First-principles data

1. VCr3Pt12 (space group P4/mmm, tetragonal): r2SCAN meta-GGA net spin moment 0.6 μ_B/atom
2. CoFeCrO4 (space group P4122, tetragonal): r2SCAN+U electron effective mass 7.50 m_e
3. SrRh3Si2 (space group P6/mmm, hexagonal): r2SCAN meta-GGA per-atom electron population of the occupied Rh(4d) states 8.5, centroid of the occupied Rh 4d PDOS (EF = 0) -2.80 eV, per-atom electron population of the occupied Si(3p) states 2.7, centroid of the occupied Si 3p PDOS (EF = 0) -4.01 eV
4. BaCaGe3 (space group Cmcm, orthorhombic): r2SCAN meta-GGA shortest Ge–Ge bond length 2.48 Å, shortest Ca–Ge bond length 3.08 Å, shortest Ba–Ge bond length 3.47 Å
5. AgCu3Ni4O12 (space group Im-3, cubic): HSE06 hybrid DFT calculated VBM–CBM gap 0.0 eV
6. ThBi2 (space group P4/nmm, tetragonal): r2SCAN+rVV10 theoretical density 11.30 g cm⁻³, energy relative to competing phases -55 meV/atom, cohesive energy of the solid 4.47 eV per atom, electronic density of states at the Fermi level N(EF) 0.35 per eV per atom
7. LaAlV2O8 (space group P-3m1, trigonal): r2SCAN shifted to the HSE06 gap ordinary refractive index at 589 nm 2.02, index of refraction along c at a wavelength of 589 nm 2.04
8. VCo6Si (space group P4/mmm, tetragonal): r2SCAN meta-GGA μ_V -1.33 μ_B, μ_Si -0.04 μ_B
9. Cu3VTe2Se2 (space group Cmm2): r2SCAN meta-GGA average on-site force constant of Cu 88 N/m, average on-site force constant of V 257 N/m, average on-site force constant of Te 141 N/m, average on-site force constant of Se 150 N/m
10. Ag2CdSiSe3S (space group Cm, monoclinic), conduction electrons: r2SCAN + spin-orbit coupling (PF/τ)_max (300 K) 1.5 ×10¹⁰ W/(m K² s), (PF/τ)_max (600 K) 4.2 ×10¹⁰ W/(m K² s), (PF/τ)_max (900 K) 7.6 ×10¹⁰ W/(m K² s)
11. BaAgIn2Ge (space group I4mm, tetragonal): r2SCAN meta-GGA bulk modulus B0 50 GPa
12. As2SSe2 (space group R-3m, rhombohedral), -2.25% biaxial strain in the (0001) plane: r2SCAN+D3(BJ) ΔE vs. the undeformed cell 10.66 meV/atom, avg. in-plane stress (+ = tension) -3.518 GPa
13. Ta2Rh2InSb (space group I-42d, tetragonal), conduction electrons: r2SCAN + spin-orbit coupling (remark: The undoped crystal's own electrons and holes change the coefficient by 10 μV/K or more up to 10¹⁸ per cm³ at 900 K, and the second set's often at heavier doping and lower temperature too. Those values hang on the gap, and on giving electrons and holes the same relaxation time. HSE06 gives these bands a gap of 1.21 eV) Seebeck coefficient (1e+18 cm⁻³ doping, 900 K) -432 μV K⁻¹, Seebeck coefficient (1e+19 cm⁻³ doping, 900 K) -435 μV K⁻¹, Seebeck coefficient (1e+20 cm⁻³ doping, 900 K) -249 μV K⁻¹, Seebeck coefficient (1e+21 cm⁻³ doping, 900 K) -101 μV K⁻¹
14. C4H10Cl4O2W (space group Cc, monoclinic): r2SCAN+rVV10 μ0M 0.090 T
15. Mg4Te3S (space group Pmn21), holes: HSE06 + spin-orbit coupling (PF/τ)_max (300 K) 7.9 ×10¹⁰ W/(m K² s), (PF/τ)_max (600 K) 17 ×10¹⁰ W/(m K² s), (PF/τ)_max (900 K) 22 ×10¹⁰ W/(m K² s)
16. WOs3(10-10) surface (space group P63/mmc, hexagonal): r2SCAN+rVV10 work function φ 5.1 eV
17. Cu2Zn6Al (space group C2/m, monoclinic): r2SCAN meta-GGA ε1 at 633 nm -30, imaginary part of the dielectric function at 633 nm 20
18. Y3CuAs2O2 (space group R3m, rhombohedral): r2SCAN+rVV10 theoretical density 5.88 g cm⁻³, cohesive energy of the solid 5.94 eV per atom, electronic density of states at the Fermi level N(EF) 0.041 per eV per atom
19. Sr6HfO8 (space group Fm-3m), holes: HSE06 + spin-orbit coupling Seebeck coefficient (1e+18 cm⁻³ doping, 600 K) 840 μV K⁻¹, Seebeck coefficient (1e+19 cm⁻³ doping, 600 K) 642 μV K⁻¹, Seebeck coefficient (1e+20 cm⁻³ doping, 600 K) 444 μV K⁻¹, Seebeck coefficient (1e+21 cm⁻³ doping, 600 K) 246 μV K⁻¹
20. actinium oxybromide (AcOBr) (space group P4/nmm, tetragonal): Boltzmann equation in r2SCAN off-diagonal share of the lattice thermal conductivity at 300 K from r2SCAN Boltzmann transport 2.05 %, lattice thermal conductivity anisotropy κ_max/κ_min at 300 K (dispersion-corrected r2SCAN) 4.32, lowest directional κL at 300 K (r2SCAN+vdW) 1.54 W m-1 K-1, average frequency-normalised phonon broadening at 300 K from r2SCAN including dispersion interactions 1.22 %, directionally averaged κL at 300 K (r2SCAN, with vdW corrections for layers and chains) 4.96 W m-1 K-1
21. Y6Ni2Rh (space group Immm): r2SCAN meta-GGA per-atom electron population of the occupied Y(4d) states 2.1, centroid of the occupied Y 4d PDOS (EF = 0) -1.56 eV, per-atom electron population of the occupied Ni(3d) states 8.9, centroid of the occupied Ni 3d PDOS (EF = 0) -1.99 eV, per-atom electron population of the occupied Rh(4d) states 8.4, centroid of the occupied Rh 4d PDOS (EF = 0) -2.33 eV
22. Rh2MoGa (space group P4/mmm, tetragonal): r2SCAN meta-GGA abs. cross section per particle volume (small sphere in water, 400–700 nm) 9.8 μm²/μm³, abs. cross section per particle volume (small sphere in water, 700–1350 nm) 3.4 μm²/μm³
23. Zr8C2N3 (space group C2/m): r2SCAN meta-GGA ε1 at 633 nm 1.0, imaginary part of the dielectric function at 633 nm 15
24. Nb10V14GaSn7H2 (space group Cmmm, orthorhombic), double counting: fixed, bands: pbesol, kelvin: 600: PBEsol+DMFT at 600 K with a fixed double counting, paramagnetic Eg (DMFT, paramagnetic) 0.0 eV, DFT+DMFT mass enhancement factor 1.33, DMFT electronic specific heat coefficient per formula unit 131.3 mJ/(mol K²), DMFT long-time local moment along one axis in the paramagnetic state, maximum over sites 0.54 μ_B, largest DMFT instantaneous on-site magnetic moment (z component) 2.01 μ_B